Calculated properties

[r2SCAN+rVV10] Pm-3m LaPd3(100) on Fm-3m TaN(100): work of separation = 2.46 J m⁻², shortest nearest-neighbor distance across the interface = 2.29 Å, contact potential difference V_CPD = 1.67 eV
[r2SCAN+rVV10] C13H10ClNO (No. 2): V/N = 9.7 A^3/atom